{"compound": "GaMnO3", "space_group": "P6_3/mmc", "system": "keeping the NiGaO3 lattice", "method": "r²SCAN", "min. optical phonon freq. at Γ (imag. as negative) [cm^-1]": -38.66}
{"compound": "Ge5Si2C", "space_group": "P3m1", "system": "under uniaxial strain of +1.5% in the [11-20] direction", "method": "SevenNet-0 (machine-learned potential)", "min. optical phonon freq. at Γ (imag. as negative) [cm^-1]": 48.18}
{"compound": "SrCs2F4", "space_group": "I4/mmm", "system": "biaxial ε_∥ = -1%, (001) plane", "method": "r²SCAN", "min. optical phonon freq. at Γ (imag. as negative) [cm^-1]": 41.26, "⟨ε_∞⟩": 2.174, "n_∞ (orientational average)": 1.474, "n_e − n_o": 0.011}
{"compound": "Al2RbCsS4", "space_group": "C2", "system": "under uniaxial strain of -1% in the [010] direction", "method": "r²SCAN", "min. optical phonon freq. at Γ (imag. as negative) [cm^-1]": 35.51, "⟨ε_∞⟩": 3.248, "n_∞ (orientational average)": 1.802}
{"compound": "HfZrS3Te", "space_group": "P3m1", "method": "optB88-vdW", "min. optical phonon freq. at Γ (imag. as negative) [cm^-1]": 35.49}
{"compound": "Ca2NaKBr6", "space_group": "R3", "system": "keeping the KNaSr2Br6 lattice", "method": "HSE06", "min. optical phonon freq. at Γ (imag. as negative) [cm^-1]": 37.69}
{"compound": "LaPdAuSn2", "space_group": "P21/m", "method": "PBEsol", "min. optical phonon freq. at Γ (imag. as negative) [cm^-1]": 30.00}
{"compound": "IrCrSe", "space_group": "Cmcm", "method": "rVV10", "min. optical phonon freq. at Γ (imag. as negative) [cm^-1]": 81.67}
{"compound": "MoLiNa2F6", "space_group": "Fm-3m", "method": "AM05", "min. optical phonon freq. at Γ (imag. as negative) [cm^-1]": -122.8}
{"compound": "MoCrTa4Ti4", "space_group": "P-1", "system": "biaxial ε_∥ = -3.6%, (001) plane", "method": "PET-MAD-S 1.6 (machine-learned potential)", "min. optical phonon freq. at Γ (imag. as negative) [cm^-1]": 90.99}
{"compound": "WP2", "space_group": "C2/m", "system": "-3% biaxial strain in the (100) plane", "method": "r²SCAN", "min. optical phonon freq. at Γ (imag. as negative) [cm^-1]": 139.2}
{"compound": "Al2Ag2La", "space_group": "I4/mmm", "system": "biaxial ε_∥ = +0.75%, (110) plane", "method": "r²SCAN", "min. optical phonon freq. at Γ (imag. as negative) [cm^-1]": 61.50}
{"compound": "In5AlAs3Bi3", "space_group": "P3m1", "method": "PBEsol", "min. optical phonon freq. at Γ (imag. as negative) [cm^-1]": 17.92}
{"compound": "PbAu2BaTe4", "space_group": "I222", "method": "rev-vdW-DF2", "min. optical phonon freq. at Γ (imag. as negative) [cm^-1]": 16.91}
{"compound": "HgRb2GeSe4", "space_group": "I-42m", "method": "r²SCAN", "min. optical phonon freq. at Γ (imag. as negative) [cm^-1]": 34.42, "⟨ε_∞⟩": 5.254, "n_∞ (orientational average)": 2.292, "n_e − n_o": 0.447}
{"compound": "In2Al2N3P", "space_group": "P3m1", "method": "SevenNet-l3i5 (machine-learned potential)", "min. optical phonon freq. at Γ (imag. as negative) [cm^-1]": 35.30}